Simulation summary

[PET-OMAD-S (machine-learned potential)] CdPbTe2 in R-3m: lowest zone-center optical phonon frequency (negative if imaginary) = 56.63 cm^-1, average linear CTE at 300 K = 19.92 ppm/°C, basal-plane linear expansion coefficient α⊥ at 300 K = 25.20 ppm/°C, αc at 300 K = 9.378 ppm/°C, heat-capacity-weighted average of the mode Grüneisen parameters at 300 K = 1.998, CP(T = 300 K) = 102.12 J/(mol K)
[r2SCAN] TaCuAu4 in P4/mmm: hull distance = 2 meV atom⁻¹, cohesive energy = 4.33 eV per atom, density of states at the Fermi energy = 0.45 per eV per atom, bare Sommerfeld coefficient = 6.42 mJ/(mol K²), density = 17.34 g/cm³, DFT+SOC formation energy = -0.084 eV per atom